Compound; Space group; Method; Result
Ni4Rh; I4/m, #87; DFT-r2SCAN; "field gradient Vzz (Ni) 0.81 ×10²¹ V/m²; field gradient's asymmetry (Ni) 0.67; quadrupole coupling size (Ni) 3.19 MHz; highest NQR line (Ni) 1.71 MHz; field gradient Vzz (Rh) 0.57 ×10²¹ V/m²; field gradient's asymmetry (Rh) 0.00"
CaScNi10; Pmmm, #47; DFT-r2SCAN; "field gradient Vzz (Ca) 2.42 ×10²¹ V/m²; field gradient's asymmetry (Ca) 0.05; quadrupole coupling size (Ca) 2.38 MHz; highest NQR line (Ca) 0.511 MHz; field gradient Vzz (Sc) 3.85 ×10²¹ V/m²; field gradient's asymmetry (Sc) 0.08"
La6MoO12; R-3, #148; DFT-r2SCAN; "field gradient Vzz (La) -20.0 ×10²¹ V/m²; field gradient's asymmetry (La) 0.56; quadrupole coupling size (La) 99.8 MHz; highest NQR line (La) 20.7 MHz; field gradient Vzz (Mo) 5.81 ×10²¹ V/m²; field gradient's asymmetry (Mo) 0.00"
CsLuFeO3; Cmcm, #63; r2SCAN+U; "field gradient Vzz (Cs) 9.89 ×10²¹ V/m²; field gradient's asymmetry (Cs) 0.14; quadrupole coupling size (Cs) 0.820 MHz; highest NQR line (Cs) 0.175 MHz; field gradient Vzz (Lu) -19.5 ×10²¹ V/m²; field gradient's asymmetry (Lu) 0.56"